Computed values

Task: estimate the r2SCAN+rVV10 result for the (20-1) surface of Ge2AsS2 [C2/m] (ending in S over As).
Answer: work function Φ 5.32 eV

Q: What does r2SCAN give for orthorhombic tricobalt carbide(031) [Pnma, no. 62] (top layer C, then 2 Co)?
A: The work function Φ is 5.06 eV.

Task: estimate the r2SCAN+rVV10 result for tetragonal SrIrSi(001) [P4/nmm, no. 129] (top layer Sr, then Si).
Answer: work function Φ 2.62 eV

Task: estimate the LDA result for an atomically thin sheet of Ge3S2Se4 (remark: doubtful: the result may owe much to the strain of another method's geometry).
Answer: work function Φ 5.80 eV

Q: What does r2SCAN+SOC give for orthorhombic MoIrAl(001) [Imma, no. 74] (film 11.2 angstroms in thickness)?
A: The work function Φ is 5.03 eV.

Q: What does r2SCAN give for hexagonal YNi2Al3(11-20) [P6/mmm, no. 191] (top layer a half-occupied layer of Al, then Y3Ni2Al)?
A: The work function Φ is 3.91 eV.

Task: estimate the r2SCAN result for tetragonal YPd5P(111) [P4/mmm, no. 123].
Answer: work function Φ 4.35 eV

Task: estimate the r2SCAN result for orthorhombic Sc2Pt(101) [Pnma, no. 62] (top layer Pt, then Sc).
Answer: work function Φ 3.50 eV

Task: estimate the r2SCAN result for hexagonal NbRu3(0001) [P63/mmc, no. 194] (film 6.5 angstroms in thickness).
Answer: work function Φ 4.56 eV

Q: What does PBEsol give for orthorhombic strontium nickelate(001) [Pnma, no. 62] (film 8.0 angstroms in thickness)?
A: The work function Φ is 5.99 eV.

Task: estimate the r2SCAN result for orthorhombic Zr3P(101) [Pnma, no. 62].
Answer: work function Φ 3.53 eV

Q: What does r2SCAN give for orthorhombic Zr4NiN2(001) [Cmcm, no. 63] (top layer Zr, then N)?
A: The work function Φ is 3.33 eV.

Q: What does r2SCAN give for the (10-11) surface of TaAg2 [P6/mmm]?
A: The work function Φ is 4.38 eV.

Q: What does HSE06 give for orthorhombic NbV2W3Mo6(010) [Cmmm, no. 65] (film 9.4 angstroms in thickness)?
A: The work function Φ is 4.20 eV.

Task: estimate the r2SCAN result for cubic Sc2CdZn(110) [Fm-3m, no. 225].
Answer: work function Φ 3.95 eV

Q: What does r2SCAN give for orthorhombic Hf3NiO(130) [Cmcm, no. 63] (NSP calculation)?
A: The work function Φ is 3.82 eV.

Q: What does HSE06 give for cubic TiAl12(001) [Im-3, no. 204] (film 7.6 angstroms in thickness)?
A: The work function Φ is 4.22 eV.

Task: estimate the r2SCAN result for tetragonal tantalum monophosphide(103) [I41md, no. 109] (top layer P, then TaP).
Answer: work function Φ 4.90 eV

Q: What does r2SCAN give for orthorhombic HfAu3(021) [Pmmn, no. 59]?
A: The work function Φ is 4.63 eV.

Task: estimate the r2SCAN result for orthorhombic Rh5Al6(001) [Immm, no. 71] (top layer Rh, then RhAl2).
Answer: work function Φ 4.70 eV

Task: estimate the r2SCAN result for orthorhombic TmCoSi2(001) [Cmcm, no. 63] (NSP calculation).
Answer: work function Φ 4.22 eV

Q: What does HSE06 give for tetragonal V3Mo4(100) [I4/mmm, no. 139] (film 4.6 angstroms in thickness)?
A: The work function Φ is 3.90 eV.

Q: What does r2SCAN+rVV10 give for the (001) surface of TaNiGe [Pnma] (3.6 Å film)?
A: The work function Φ is 4.19 eV.

Q: What does MS-B86bl give for the (110) surface of Ru4AuAl5 [P4/mmm] (8.6 Å film)?
A: The work function Φ is 4.67 eV.